* CsCl-type HgMn: r2SCAN magnetic moment 0.00 μB per formula unit
* ClOV (space group #59): r2SCAN+D3(BJ) (remark: other calculations of this phase find no net moment) magnetic moment 2.00 μB per formula unit
* La6Si2Zn (space group #71): r2SCAN magnetic moment 0.00 μB per formula unit
* O6V5 (space group #70): r2SCAN magnetic moment 0.00 μB per formula unit
* Ir2S3 (space group #60): r2SCAN magnetic moment 0.00 μB per formula unit
* Zr2Ga (space group I4/mcm): LAK (remark: in its own antiferromagnetic order) magnetic moment 0.00 μB per formula unit
* B3LaO6 (space group #15): r2SCAN magnetic moment 0.00 μB per formula unit
* RhS5Y6 (space group #12): r2SCAN magnetic moment 0.00 μB per formula unit
* CoRh (space group #166): PBEsol (remark: another spin order may be lower) magnetic moment 2.18 μB per formula unit
* LaCl3 (space group Cmcm): r2SCAN magnetic moment 0.00 μB per formula unit
* BaSnS2 (space group P21/c): HSE06+D3 magnetic moment 0.00 μB per formula unit
* AgBi2Cu3O8 (space group #2): HSE03 (remark: another spin order may be lower) magnetic moment 2.00 μB per formula unit